With DFT (r2SCAN), we obtain for dilute-limit La incorporation in Ge$_{3}$Ti$_{5}$ in P6$_{3}$/mcm (remark: it replaces Ti) a heat of solution at saturation of 2.11 eV and a change of volume of 17.1 Å³ per solute atom.
Calculations on dilute-limit Sn incorporation in AlCNb$_{2}$ MAX phase in P6$_{3}$/mmc with DFT (r2SCAN) (remark: it replaces Al) yield a heat of solution at saturation of -0.11 eV and a change of volume of 6.4 Å³ per solute atom.